DFT results

r2SCAN shifted to the HSE06 gap run on AlCoLa₃S₇ (P6₃, no. 173) finished: index of refraction at 589 nm for light polarized perpendicular to the c-axis = 2.46, RI at 589 nm (along c) = 2.47
r2SCAN+U shifted to the HSE06 gap run on Na2Mn3Cl8 (R-3m) finished: index of refraction at 589 nm for light polarized perpendicular to the c-axis = 1.73, RI at 589 nm (along c) = 1.72
r2SCAN+rVV10 shifted to the HSE06 gap run on AuRhCl4 (C2/c) finished: n (λ = 589 nm, E at 22° to c) = 2.22, refractive index along the b axis at 589 nm = 2.22, refractive index for 589 nm light polarised at an angle of 22° to the a-axis = 2.38
r2SCAN+rVV10 shifted to the HSE06 gap run on Ag₂Cs₂SeS (P2₁/m, no. 11) finished: n (λ = 589 nm, E at 15° to c) = 1.94, refractive index for 589 nm light polarised at an angle of 15° to the a-axis = 2.03, refractive index along the b axis at 589 nm = 2.18